Computed values

TcMnAs (P4/nmm, No. 129) by r²SCAN => cell volume (6 atoms) 96.24 Å³
SnHfS3 (Pnma, No. 62) by PET-MAD-S 1.6 (machine-learned potential) => cell volume (Z = 4) 496.0 Å³
Ni4Se (P-421c, No. 114) by PBEsol => cell volume 117.3 Å³, number of formula units Z 2
La2Zn2I (P-6m2) by SCAN => cell volume 142.1 Å³, number of atoms in the cell 5
Li3La3Ni2Ge (P-62m) by r²SCAN => cell volume 190.2 Å³, number of formula units Z 1
pyrite-type SiAs2 by LAK => cell volume 228.4 Å³, number of atoms in the cell 12
MgTaB4 (P6/mmm, No. 191) by PBEsol => cell volume (6 atoms) 55.68 Å³, volume per atom 9.280 Å³
alpha-SnO (P4/nmm, No. 129) by PBE+D3(BJ) => cell volume 70.09 Å³, number of atoms in the cell 4
BaMgPF (P4/nmm, No. 129) by r²SCAN => cell volume 177.5 Å³, number of formula units Z 2
Ta2CN (Cmc21, No. 36) by PET-OMAD-S (machine-learned potential) => cell volume (Z = 4) 175.0 Å³
VSiF8 (Pmna, No. 53) by r²SCAN+U+rVV10 => cell volume 229.0 Å³, number of formula units Z 2
3R-ZrCl2 (R3m, No. 160) by PBE => cell volume (hexagonal axes, 9 atoms) 227.3 Å³
YAl7N8 (P4/mmm, No. 123) by PBEsol => cell volume 149.4 Å³, number of formula units Z 1, volume per atom 9.336 Å³
Ba2PbBr3I3 (P-62c, No. 190) by PET-OMAD-S (machine-learned potential) => cell volume (18 atoms) 615.1 Å³
La2ScGaO6 (Fm-3m, No. 225) by SevenNet-l3i5 (machine-learned potential) => cell volume (40 atoms) 507.1 Å³, volume per atom 12.68 Å³
PbGeO4 (Cmmm, No. 65) by PBEsol => cell volume (Z = 2) 140.4 Å³